Ba2PtZn2 [C2/m], (100) surface, Ba-terminated, with Zn, Pt and Zn beneath; r²SCAN; out-of-plane displacement of outer barium atoms (positive away from the slab centre): -0.06 Å
ZnFeAlO4 [Imma], (110) surface, terminated by half a plane of Zn, with FeAlO4 beneath; r2SCAN+U; out-of-plane displacement of outer zinc atoms (positive away from the slab centre): -0.71 Å
BiCuO3 [Pnma], (100) surface, Bi-terminated, with 2 O beneath; r²SCAN; out-of-plane displacement of outer bismuth atoms (positive away from the slab centre): -0.27 Å
antiperovskite Mg3SbN, (100) surface, terminated by half a plane of MgSb, with Mg2N beneath; r²SCAN; out-of-plane displacement of outer magnesium atoms (positive away from the slab centre): -0.10 Å; out-of-plane displacement of outer antimony atoms (positive away from the slab centre): 0.18 Å
Y8C3N [R-3m], (0001) surface, terminated by 4 Y, with C3N beneath; r2SCAN+rVV10; out-of-plane displacement of outer yttrium atoms (positive away from the slab centre): -0.01 Å
Cr3Si-type Nb3Pt, (110) surface, terminated by half a plane of Nb, with Nb and Pt beneath; r²SCAN; out-of-plane displacement of outer niobium atoms (positive away from the slab centre): -0.25 Å
TiW [Pmmn], (011) surface, ending in TiW over TiW; r²SCAN; out-of-plane displacement of outer tungsten atoms (positive away from the slab centre): -0.29 Å
Ca4BiNTe [Cmcm], (101) surface, ending in Ca4BiNTe over Ca4BiNTe; r2SCAN+rVV10; out-of-plane displacement of outer bismuth atoms (positive away from the slab centre): 0.01 Å; out-of-plane displacement of outer nitrogen atoms (positive away from the slab centre): -0.09 Å; out-of-plane displacement of outer tellurium atoms (positive away from the slab centre): -0.10 Å
HfZr3O8 [P-1], (112) surface, ending in 2 O over 2 O and 2 O; r²SCAN; out-of-plane displacement of outer oxygen atoms (positive away from the slab centre): -0.01 Å
thortveitite-type Mn2P2O7 [C2/m], (010) surface, ending in Mn over 2 O; r2SCAN+U; out-of-plane displacement of outer manganese atoms (positive away from the slab centre): -0.27 Å
KY(SeO3)2 [Pnma], (101) surface, O-terminated, with 2 K beneath; r²SCAN; out-of-plane displacement of outer oxygen atoms (positive away from the slab centre): -0.19 Å
LaNi3 [R-3m], (01-12) surface, terminated by 3 Ni, with La beneath; r²SCAN; out-of-plane displacement of outer nickel atoms (positive away from the slab centre): -0.25 Å
RbNaS [P4/nmm], (001) surface, ending in Rb over S; r2SCAN+rVV10; out-of-plane displacement of outer rubidium atoms (positive away from the slab centre): -0.01 Å
AgC5O3NH4S [C2], (101) surface, O-terminated, with H beneath; r2SCAN+rVV10; out-of-plane displacement of outer oxygen atoms (positive away from the slab centre): -0.19 Å
BaSr3S4 [P4/mmm], (110) surface, BaSr3S4-terminated, with BaSr3S4 beneath; r2SCAN+rVV10; out-of-plane displacement of outer barium atoms (positive away from the slab centre): 0.19 Å; out-of-plane displacement of outer strontium atoms (positive away from the slab centre): -0.16 Å
NbRuP [Pnma], (100) surface, Nb-terminated, with Ru beneath; r²SCAN; out-of-plane displacement of outer niobium atoms (positive away from the slab centre): -0.35 Å
Dy3GaS6 [Cmc21], (110) surface, ending in S over Dy, S and S; r²SCAN; out-of-plane displacement of outer sulfur atoms (positive away from the slab centre): 0.04 Å
Pr5B2C5 [P4/ncc], (101) surface, C-terminated, with 2 Pr beneath; r²SCAN; out-of-plane displacement of outer carbon atoms (positive away from the slab centre): -1.95 Å
Pr5Ni6In11 [Cmmm], (010) surface, In-terminated, with 2 Pr beneath; r²SCAN; out-of-plane displacement of outer indium atoms (positive away from the slab centre): -0.23 Å
CaTa2O6 [C2/m], (10-1) surface, ending in O over O and TaO; r²SCAN; out-of-plane displacement of outer oxygen atoms (positive away from the slab centre): -0.03 Å
Ca4MgS5 [Immm], (010) surface, Ca4MgS5-terminated, with Ca4MgS5 beneath; r²SCAN; out-of-plane displacement of outer calcium atoms (positive away from the slab centre): -0.04 Å; out-of-plane displacement of outer magnesium atoms (positive away from the slab centre): -0.32 Å
YRu2RhB2 [Cmmm], (001) surface, terminated by half a plane of YB2, with Ru2Rh beneath; r²SCAN; out-of-plane displacement of outer boron atoms (positive away from the slab centre): -0.29 Å; out-of-plane displacement of outer yttrium atoms (positive away from the slab centre): 0.03 Å
titanium(III) oxide chloride [Pmmn], (001) surface, Cl-terminated, with Ti beneath; r2SCAN+U+rVV10; out-of-plane displacement of outer chlorine atoms (positive away from the slab centre): -0.01 Å